Calculated properties

- Na2AlO4B (Pna21, orthorhombic): r2SCAN meta-GGA magnetic moment per atom 0.00 μB/atom
- intermetallic HfAg5 (P-62m, hexagonal): DFT (PBEsol) elastic stiffness constant C33 208.6 GPa, elastic stiffness constant C44 28.95 GPa, ħω_p (directional average) 4.797 eV, ab-plane unscreened plasma frequency 4.764 eV, c-axis Drude plasma frequency 4.861 eV, (ρλ)_avg over directions 11.31 10⁻¹⁶ Ω m²
- BaSr3O4 (Pm-3m), -2% biaxial strain in the (001) plane: LDA+SOC theoretical electronic band gap 1.75 eV
- CuGe2SiAs4 (Fmm2): r2SCAN meta-GGA C44 39.9 GPa, C55 32.9 GPa, C66 29.3 GPa
- In2Ag2SeS3 (C2, monoclinic), electron transport: r2SCAN + spin-orbit coupling (remark: The undoped crystal's own electrons and holes change the coefficient by 10 μV/K or more up to 10¹⁸ per cm³ at 900 K, and the second set's often at heavier doping and lower temperature too. Those values hang on the gap, and on giving electrons and holes the same relaxation time. r2SCAN usually makes a gap too narrow. HSE06 gives these bands a gap of 1.36 eV) maximum power factor divided by relaxation time at room temperature 1.3 ×10¹⁰ W/(m K² s), maximum power factor divided by relaxation time at 600 K 3.7 ×10¹⁰ W/(m K² s), maximum power factor divided by relaxation time at 900 K 6.7 ×10¹⁰ W/(m K² s)
- calcium vanadium chloride Ca3VCl8 (R-3m, rhombohedral): r2SCAN+U+rVV10 mean local plus induced spin moment per V atom 3 Bohr magnetons
- TmRbP4O12 (P21/c, monoclinic), nitrogen dopant on an oxygen site (N(O)), 4e site (0.27, 0.05, 0.6): r2SCAN with HSE06 band edges (remark: further charges may be stable) emission linewidth at room temperature for electron capture by the 0 charge state 0.86 eV
- strontium gallium phosphide SrGa2P2 (P2/m, monoclinic): r2SCAN meta-GGA cell volume per atom 22.4 Å³ per atom
- magnesium niobium oxide Mg3Nb2O8 (P2/c, monoclinic), (100) surface: r2SCAN meta-GGA surface ionization potential (IP) 6.13 eV
- stannite-type HgCu2SiTe4, (001) surface: r2SCAN+rVV10 specific surface energy 0.45 J m-2
- intermetallic Ba2Rh (P-3m1, trigonal): PET-OMAD-S (machine-learned potential) (remark: without LO-TO splitting) ω_max(Γ) 96 1/cm
- Ba3Tb2O5Cl2 (I4/mmm): r2SCAN meta-GGA shear elastic modulus 33.2 GPa, elastic modulus (E) 86.5 GPa, Poisson ratio 0.30, theoretical density 5.93 g cm⁻³, inverse volume compressibility 70.6 GPa, universal anisotropy factor AU 0.70
- F-43m ZnTe (110)/Cmcm CaPtO3 (110) stack: r2SCAN+rVV10 work of separation 1.35 J m-2, d_min (film–substrate) 1.88 angstrom, interfacial dipole shift -0.949 eV
- a-(SiO2)0.795(Y2O3)0.114(Al2O3)0.09: r2SCAN meta-GGA (remark: a learned potential made the glass) ΔE_form -3.102 eV/atom
- cadmium ruthenium nickel carbide CdRuNi2C (P4/mmm, tetragonal), under uniaxial strain of +4.5% in the [100] direction: HSE06 hybrid DFT DOS within ~0.2 eV of EF 0.117 states/eV per atom, strain energy 17.12 meV/atom, uniaxial stress (tension positive) 9.912 GPa
- PbMgCs2Se2S2 (C2, monoclinic): HSE06 hybrid DFT theoretical density 4.535 g cm⁻³, average distance from each atom to its closest neighbor 2.795 angstrom, cell parameter a 11.16 angstrom, lattice parameter b 8.632 angstrom, c 7.052 angstrom, conventional unit-cell parameter β 129.1 degrees
- C15H18ClNO (P21, monoclinic): r2SCAN+rVV10 conduction-band effective mass along c 3.3 m_e, effective mass of electrons along the crystallographic b axis 4.0 m_e, electron effective mass m* parallel to the reciprocal axis a* 36 m_e
- intermetallic FeCo15Ni4 (P4/mmm, tetragonal), at 5 gigapascals: MEAM (force field) cell volume per atom 10.8 Å³ per atom
- C18H16N2S3 (C2/c, monoclinic): HSE06 hybrid DFT theoretical direct gap Eg^dir 4.32 eV, theoretical Eg^SOC 4.31 eV
- HfNF (R-3m): r2SCAN meta-GGA theoretical electronic band gap 2.85 eV
- CaIr2Ga2 (I4/mmm): r2SCAN meta-GGA 3d-projected local density of states at the Fermi level per eV per calcium atom 0.14, 5d-projected local density of states at the Fermi level per eV per iridium atom 0.19, 4s-projected local density of states at the Fermi level per eV per gallium atom 0.027, 4p-projected local density of states at the Fermi level per eV per gallium atom 0.25
- F-43m BeS (100)/P42/mmc PtS (101) stack: r2SCAN+rVV10 work of separation 0.71 J m-2, d_min (film–substrate) 2.11 angstrom, interfacial dipole shift 0.07 eV
- intermetallic Sc4Pd3Pt2 (C2/m, monoclinic): r2SCAN meta-GGA shear elastic modulus 34.5 GPa, elastic modulus (E) 95.1 GPa, Poisson ratio 0.38, theoretical density 9.47 g cm⁻³, inverse volume compressibility 131 GPa, universal anisotropy factor AU 1.9
- SnTe3O8 (Ia-3): r2SCAN shifted to the HSE06 gap direct optical absorption onset E_onset at 10 μm⁻¹ 4.98 eV, α_dir(589 nm) 0.00 per μm, ideal PCE at 0.5 μm absorber thickness (direct transitions only) 0.0 %
- Fm-3m AgCl(100) on F-43m InAs(100): r2SCAN+rVV10 work of separation 0.785 J m-2, d_min (film–substrate) 2.51 angstrom, interfacial dipole shift 0.235 eV
- V3GeN (Cmcm), dilute Se solute: r2SCAN meta-GGA (remark: it replaces Ge; with a chemical potential of -0.23 eV for the replaced atom) impurity solution energy relative to its pure element 0.01 eV
- intermetallic Ba3MgAu (C2/m, monoclinic): r2SCAN meta-GGA principal component of the electric field gradient at the magnesium site -1.11 ×10²¹ V/m², asymmetry parameter of the electric field gradient at Mg 0.27, magnitude of CQ(Mg) 5.33 MHz, highest zero-field quadrupole resonance frequency of the Mg nuclei 1.57 MHz
- Ta4AgSe6S2 (C2/m, monoclinic): r2SCAN+rVV10 Drude plasma frequency 2.03 eV, root-mean-square Fermi velocity 3.11 ×10⁵ m/s, interconnect figure of merit ρλ 38.4 ×10⁻¹⁶ Ω m², lowest free-carrier plasma energy 0.57 eV, maximum plasma frequency 3.12 eV, product of resistivity and electron mean free path along the most favourable axis 16.8 ×10⁻¹⁶ Ω m²
- InGaN2 (P-4m2), -2% biaxial strain in the (100) plane: DFT (PBEsol) cell volume per atom 13.0 Å³ per atom
- CdHg2Te2Se (Cmc21, orthorhombic): r2SCAN + spin-orbit coupling (remark: The undoped crystal's own electrons and holes change the coefficient by 10 μV/K or more up to 10¹⁹ per cm³ at 300 K, up to 10²⁰ at 600 K and up to 10²⁰ at 900 K, and the second set's often at heavier doping and lower temperature too. Those values, of which some even have their sign reversed, hang on the gap, and on giving electrons and holes the same relaxation time. r2SCAN can close a real gap. HSE06 gives these bands a gap of 0.25 eV) σ/τ (undoped, 300 K) 0.44 ×10¹⁸ per Ω m s, σ/τ (undoped, 600 K) 1.2 ×10¹⁸ per Ω m s, σ/τ (undoped, 900 K) 2.2 ×10¹⁸ per Ω m s
- BeBaSiO4 (Cm, monoclinic), holes: r2SCAN + spin-orbit coupling thermopower at room temperature for a doping level of 1e+18 cm⁻³ 679 μV K⁻¹, thermopower at room temperature for a doping level of 1e+19 cm⁻³ 481 μV K⁻¹, thermopower at room temperature for a doping level of 1e+20 cm⁻³ 287 μV K⁻¹, thermopower at room temperature for a doping level of 1e+21 cm⁻³ 118 μV K⁻¹
- alpha-germanium monotelluride (R3m, rhombohedral), chlorine dopant on a tellurium site (Cl(Te)): DD-RSH-CAM (remark: further charges may be stable) (1+/0) thermodynamic transition level above the valence band edge 0.56 eV, (1+/0) thermodynamic transition level below the conduction band edge 0.00 eV